Task: estimate the r²SCAN and r²SCAN+rVV10 result for AlSe (P-6m2) (remark: signs depend on the cell's orientation).
Answer: Pockels coefficient (r22) 1.18 pm/V

Q: What does r2SCAN give for Sn₄OF₆ (P2₁2₁2₁, no. 19) (remark: signs depend on the cell's orientation)?
A: The Pockels coefficient (r63) is 1.25 pm/V, the Pockels coefficient (r52) is 0.48 pm/V and the Pockels coefficient (r41) is 0.47 pm/V.

Q: What does r2SCAN give for Ba₂MgSi₂O₇ (P4̄2₁m, no. 113) (remark: signs depend on the cell's orientation)?
A: The Pockels coefficient (r41) is 0.35 pm/V and the Pockels coefficient (r63) is 0.23 pm/V.

Q: What does r²SCAN and r²SCAN+rVV10 give for BaAg2GeSe2S2 (C2) (remark: signs depend on the cell's orientation)?
A: The Pockels coefficient (r41) is 0.52 pm/V and the Pockels coefficient (r52) is 0.05 pm/V.

Task: estimate the r²SCAN and r²SCAN+rVV10 result for BaAg2SnSe3S (P1) (remark: signs depend on the cell's orientation).
Answer: Pockels coefficient (r43) 4.67 pm/V, Pockels coefficient (r11) -4.02 pm/V, Pockels coefficient (r53) 3.60 pm/V, Pockels coefficient (r22) -2.53 pm/V, Pockels coefficient (r32) 2.40 pm/V and Pockels coefficient (r23) -2.16 pm/V

Q: What does r²SCAN and r²SCAN+rVV10 give for LaGaSe₂ (Pm, no. 6) (remark: signs depend on the cell's orientation)?
A: The Pockels coefficient (r53) is 0.66 pm/V, the Pockels coefficient (r51) is 0.63 pm/V, the Pockels coefficient (r42) is 0.60 pm/V and the Pockels coefficient (r31) is -0.31 pm/V.

Q: What does r²SCAN and r²SCAN+rVV10 give for Al4(P2S6)3 (C2) (remark: signs depend on the cell's orientation)?
A: The Pockels coefficient (r63) is 0.03 pm/V and the Pockels coefficient (r52) is -0.03 pm/V.

Task: estimate the r²SCAN and r²SCAN+rVV10 result for CaAu2GeS4 (I222) (remark: signs depend on the cell's orientation).
Answer: Pockels coefficient (r41) 2.08 pm/V, Pockels coefficient (r52) 0.99 pm/V and Pockels coefficient (r63) -0.96 pm/V

Q: What does r2SCAN give for δ-BiB₃O₆ (remark: signs depend on the cell's orientation)?
A: The Pockels coefficient (r33) is -7.89 pm/V, the Pockels coefficient (r13) is -4.59 pm/V, the Pockels coefficient (r23) is -3.77 pm/V, the Pockels coefficient (r51) is -1.52 pm/V and the Pockels coefficient (r42) is -1.10 pm/V.

Task: estimate the r²SCAN and r²SCAN+rVV10 result for ZnInGaTe₂Se₂ (P1, no. 1) (remark: signs depend on the cell's orientation).
Answer: Pockels coefficient (r23) 0.30 pm/V, Pockels coefficient (r61) 0.29 pm/V, Pockels coefficient (r42) 0.28 pm/V, Pockels coefficient (r13) 0.06 pm/V, Pockels coefficient (r31) 0.03 pm/V and Pockels coefficient (r51) 0.00 pm/V

Q: What does r2SCAN give for Zn₂VIO₇ (Pc, no. 7) (remark: signs depend on the cell's orientation)?
A: The Pockels coefficient (r51) is -4.01 pm/V, the Pockels coefficient (r42) is -3.00 pm/V, the Pockels coefficient (r23) is -2.96 pm/V, the Pockels coefficient (r33) is -2.14 pm/V, the Pockels coefficient (r31) is -2.05 pm/V and the Pockels coefficient (r21) is 1.78 pm/V.

Task: estimate the r2SCAN result for CsNa2Be6(BO3)5 (C2) (remark: signs depend on the cell's orientation).
Answer: Pockels coefficient (r41) 0.13 pm/V and Pockels coefficient (r12) -0.07 pm/V

Task: estimate the r²SCAN and r²SCAN+rVV10 result for CdZn₂Te₃ (Cc, no. 9) (remark: signs depend on the cell's orientation).
Answer: Pockels coefficient (r33) -4.84 pm/V, Pockels coefficient (r11) 3.46 pm/V, Pockels coefficient (r62) -3.45 pm/V, Pockels coefficient (r21) -3.45 pm/V, Pockels coefficient (r23) 2.48 pm/V and Pockels coefficient (r42) 2.45 pm/V

Q: What does r2SCAN give for Pb₄Zr₃TiO₁₂ (Cm, no. 8) (remark: signs depend on the cell's orientation)?
A: The Pockels coefficient (r11) is 12.2 pm/V, the Pockels coefficient (r42) is -10.4 pm/V, the Pockels coefficient (r23) is -5.79 pm/V, the Pockels coefficient (r33) is -5.26 pm/V, the Pockels coefficient (r62) is 3.46 pm/V and the Pockels coefficient (r53) is 2.62 pm/V.

Task: estimate the r²SCAN and r²SCAN+rVV10 result for Ba₄As₂O (I4mm, no. 107) (remark: signs depend on the cell's orientation).
Answer: Pockels coefficient (r51) 8.51 pm/V, Pockels coefficient (r33) -5.63 pm/V and Pockels coefficient (r13) 3.17 pm/V

Q: What does r2SCAN give for Zn₂GaSbO₆ (R3, no. 146) (remark: signs depend on the cell's orientation)?
A: The Pockels coefficient (r13) is -0.80 pm/V, the Pockels coefficient (r51) is -0.51 pm/V, the Pockels coefficient (r11) is -0.32 pm/V, the Pockels coefficient (r22) is 0.22 pm/V, the Pockels coefficient (r33) is 0.14 pm/V and the Pockels coefficient (r41) is -0.06 pm/V.